DFT results

According to r2SCAN+rVV10, hexagonal CsInSe4Y2 (space group P-6m2, No. 187) has a calculated least direct gap of 2.26 eV. According to r2SCAN and r2SCAN+rVV10, InAlP2Se8 (space group P222) has a highest polar longitudinal frequency of 481 cm-1.